- orthorhombic magnesium silicon nitride (Pna2$_{1}$): r2SCAN Frohlich mass (hole) 1.8 m_e, Frohlich mass (electron) 0.37 m_e
- Be$_{2}$Pr$_{2}$GeO$_{7}$ (P-42$_{1}$m): r2SCAN Frohlich mass (hole) 4.1 m_e, Frohlich mass (electron) 0.53 m_e
- pyrite-type SiN$_{2}$: r2SCAN Frohlich mass (hole) 0.92 m_e, Frohlich mass (electron) 0.72 m_e